tetragonal RbCo2As2 in I4/mmm
functional: DFT (r2SCAN)
width of the energy range where the principal components of Re ε differ in sign: 0.05 eV
mean interband ε″ (800–2500 nm): 10

orthorhombic YCu3 in Pmmn
functional: DFT (r2SCAN)
width of the energy range where the principal components of Re ε differ in sign: 0.00 eV
mean interband ε″ (800–2500 nm): 45

Ni7GaSb2As2 in I4/mmm
functional: DFT (r2SCAN)
width of the energy range where the principal components of Re ε differ in sign: 0.00 eV
mean interband ε″ (800–2500 nm): 51

monoclinic LaMg11Pt in C2/m
functional: DFT (r2SCAN)
width of the energy range where the principal components of Re ε differ in sign: 0.00 eV
mean interband ε″ (800–2500 nm): 54

La2Y2O in P4/mmm
functional: r²SCAN+rVV10
width of the energy range where the principal components of Re ε differ in sign: 0.00 eV
mean interband ε″ (800–2500 nm): 37

tetragonal Mg2NiAu4 in I4/mmm
functional: DFT (r2SCAN)
width of the energy range where the principal components of Re ε differ in sign: 0.00 eV
mean interband ε″ (800–2500 nm): 55

tetragonal Y2AgAu in P4/mmm
functional: DFT (r2SCAN)
width of the energy range where the principal components of Re ε differ in sign: 0.00 eV
mean interband ε″ (800–2500 nm): 29

SrPd2As2 in P4/nmm
functional: DFT (r2SCAN)
width of the energy range where the principal components of Re ε differ in sign: 0.00 eV
mean interband ε″ (800–2500 nm): 38

monoclinic SrAu3Sn2 in C2/m
functional: DFT (r2SCAN)
width of the energy range where the principal components of Re ε differ in sign: 0.00 eV
mean interband ε″ (800–2500 nm): 41

monoclinic CaCuAg in P2_1/c
functional: DFT (r2SCAN)
width of the energy range where the principal components of Re ε differ in sign: 0.00 eV
mean interband ε″ (800–2500 nm): 37

monoclinic Ca2Pd2Sn3 in C2/m
functional: DFT (r2SCAN)
width of the energy range where the principal components of Re ε differ in sign: 0.00 eV
mean interband ε″ (800–2500 nm): 29

Ca2PdAg6 in C2/m
functional: DFT (r2SCAN)
width of the energy range where the principal components of Re ε differ in sign: 0.00 eV
mean interband ε″ (800–2500 nm): 36